{"formula": "GaAl₄N₅", "sg": "No. 160", "case": "temperature: 300, grain: 20", "xc": "PBEsol", "largest eigenvalue of the κ_l tensor at 300 K (Peierls–Boltzmann equation, DFT-PBEsol) [W m⁻¹ K⁻¹]": 162.46, "orientation-averaged κ_ph at 300 K with all elements monoisotopic, from PBEsol Boltzmann transport [W m⁻¹ K⁻¹]": 134.51, "relative contribution of four-phonon processes to the scattering of heat-carrying modes at 300 K, from the Boltzmann transport equation with the PBEsol functional [%]": 2.3, "phonon mean free path at 50% cumulative lattice thermal conductivity at 300 K (BTE, PBEsol) [nm]": 130.9, "a-axis lattice thermal conductivity at 300 K (BTE, PBEsol) [W m⁻¹ K⁻¹]": 162.46, "b-axis lattice thermal conductivity κ_lat at 300 K (PBEsol, phonon BTE) [W m⁻¹ K⁻¹]": 162.46}